Computed values

crystal	space group	system	functional	remark	mean fractional phonon linewidth ⟨Γ/ω⟩ at T = 300 K from r²SCAN [%]
SiO2	P21	temperature: 300	Boltzmann equation in r2SCAN	-	10.0
monoclinic silver carbonate	-	-	Boltzmann equation in r2SCAN+rVV10	relaxed again to an a axis 10% shorter than its try's	9.1